Task: estimate the r²SCAN+rVV10 result for HgCd3S4 [Pmn21].
Answer: m_h* along a 1.0 m0, hole effective mass along b 1.0 m0 and hole effective mass along [001] 1.4 m0

Task: estimate the r2SCAN result for MgZn₂Se₃ [No. 9].
Answer: formation energy relative to the convex hull 13 meV/atom, energy of cohesion 3.09 eV/atom and ρ 4.54 g/cm3

Task: estimate the r2SCAN result for Ta₃WRu₂ [No. 74].
Answer: d_NN(Ta–Ru) 2.73 Å and d_NN(Ta–W) 2.73 Å

Task: estimate the Boltzmann equation in r²SCAN result for Mg₃WN₄ [No. 31].
Answer: relative coherence contribution to the lattice thermal conductivity at 300 K (BTE, r2SCAN) 1.00 %, anisotropy factor κ_lat(max)/κ_lat(min) at T = 300 K from the BTE with the r2SCAN meta-GGA 1.32, κ_lat along the lowest-conductivity axis (T = 300 K, BTE, r²SCAN) 31.68 W/m·K, mean relative spectral width of the phonon modes at 300 K from Boltzmann transport theory at the r²SCAN level 0.70 % and average κ_L at 300 K (BTE, r2SCAN) 37.40 W/m·K

Task: estimate the r²SCAN+D4 result for Hf4TiPo2 [I4/mmm] (remark: the magnetic order is undecided).
Answer: largest atomic magnetic moment 0.48 μ_B, μ_0M 0.00 T, absolute DOS spin polarization at E_F 0.00 % and lowest energy among non-FM spin configurations, referenced to FM -3.7 meV per magnetic atom

Task: estimate the r²SCAN+U result for YCu3Ni4O12 [Im-3].
Answer: μ_0M 0.25 T and spin polarization at E_F 100 %

Q: What does r2SCAN give for YZr₂Co₂NiSb₃ [No. 44]?
A: The highest principal lattice thermal conductivity (LTC) at 300 K from an r2SCAN phonon BTE calculation is 12.41 W/m·K.

Task: estimate the r²SCAN+SOC result for LaYO₂Te [No. 107].
Answer: relaxation-time-normalized electrical conductivity of the undoped crystal at 900 K 0.00015 ×10¹⁸ per Ω m s